Calculated properties

Calculations on a neutral aluminum-on-molybdenum antisite (Al_Mo) in Al6 Mo1 Ti1 [P4/mmm, no. 123] (supercell of 32 atoms) with r²SCAN yield an average outward displacement of the defect's nearest neighbors of 0.012 Å and a displacement d_max of the most displaced host atom of 0.047 Å. Calculations on Zr2SeS3 [Pmn21] with r2SCAN+rVV10 yield a vibrational free energy F_vib at T = 50 K of 37 meV/atom, a vibrational free energy F_vib at T = 100 K of 34 meV/atom, a vibrational free energy F_vib at T = 200 K of 17 meV/atom, a vibrational free energy F_vib at T = 298 K of -9 meV/atom, a vibrational free energy F_vib at T = 600 K of -132 meV/atom and a vibrational free energy F_vib at T = 1000 K of -354 meV/atom. With r²SCAN, we obtain for a neutral vacant selenium site (Va_Se) in Bi1 La3 Se3 [P213, no. 198] a change in total cell magnetization due to one vacancy of 0.63 μ_B. Calculations on Se1 Si1 Th1 [I4/mmm, no. 139] (shear strain of +3% between the [110] and [001] directions) with PBEsol yield a lowest zone-center optical phonon frequency (negative if imaginary) of -150.6 1/cm. With HSE06 + spin-orbit coupling, we obtain for holes in CaHf(PO4)2 [C2/m] a thermoelectric power at 900 K and a carrier density of 1e+18 cm⁻³ of 821 μV K⁻¹, a thermoelectric power at 900 K and a carrier density of 1e+19 cm⁻³ of 622 μV K⁻¹, a thermoelectric power at 900 K and a carrier density of 1e+20 cm⁻³ of 424 μV K⁻¹ and a thermoelectric power at 900 K and a carrier density of 1e+21 cm⁻³ of 222 μV K⁻¹. Calculations on Ba1 La1 Si2 [Cmcm, no. 63] with r²SCAN yield a cell volume per atom of 29.7 Å³/atom. With r2SCAN+rVV10 shifted to the HSE06 gap, we obtain for Al1 Se1 Si1 [R-3m, no. 166] a zero-frequency electronic refractive index of 2.73, a high-frequency dielectric constant of 7.45, a refractive index at 589 nm of 2.98, a birefringence in the long-wavelength limit of 0.096, a birefringence at 589 nm of 0.078 and an E_onset (direct absorption, α = 1/μm) of 2.66 eV. Calculations on Co2 Fe5 Ni5 [C2/m, no. 12] with HSEsol yield a computed E_gap of 0.00 eV.